formula & space group & method & Fermi-level DOS projected onto Ca 3d orbitals (per eV per Ca atom) & Fermi-level DOS projected onto Au 5d orbitals (per eV per Au atom) & Fermi-level DOS projected onto Ga 4s orbitals (per eV per Ga atom) & Fermi-level DOS projected onto Ga 4p orbitals (per eV per Ga atom) \\
\hline
Ca2Au2Ga & C2/m & r2SCAN & 0.50 & 0.082 & 0.042 & 0.95 \\